Computed values

Hf3S4Te2 (P3m1, #156) was studied in r2SCAN+D3(BJ), where its volume of the conventional unit cell (9 atoms) equals 224.0 Å³ and its volume per atom equals 24.89 Å³. Within DFT (LDA), Ti7Hf2 (Amm2, #38) is found to have a cell volume V of 304.5 Å³ and a number of atoms in the cell of 18. Within DFT-r2SCAN, RuMnSrGe2 (P4/nmm, #129) is found to have a cell volume V of 197.2 Å³ and a number of atoms in the cell of 10. Cd2In2AlGaO8 (C2/m) was studied in DFT-PBE, where its volume of the conventional unit cell equals 360.7 Å³, its number of formula units Z equals 2 and its volume per atom equals 12.88 Å³.